Computed values

## Y3RuPt2 [P4/mmm]
DFT-r2SCAN results
shear modulus: 45.7 GPa
E: 122 GPa
ν: 0.33
mass per unit volume: 10.2 g cm⁻³
bulk modulus: 121 GPa
universal anisotropy factor A_U: 0.12

## Pt3B [P6322]
DFT-r2SCAN results
shear modulus: 34 GPa
E: 96 GPa

## AgAlSnS4 [I-4]
DFT-r2SCAN results
shear modulus: 16.6 GPa
E: 43.1 GPa
ν: 0.30
mass per unit volume: 3.75 g cm⁻³
bulk modulus: 35.4 GPa
universal anisotropy factor A_U: 1.3

## FePt5Cu2 [I4/mmm]
DFT-r2SCAN results
shear modulus: 84.0 GPa
E: 225 GPa
ν: 0.34
mass per unit volume: 17.1 g cm⁻³
bulk modulus: 230 GPa
universal anisotropy factor A_U: 0.69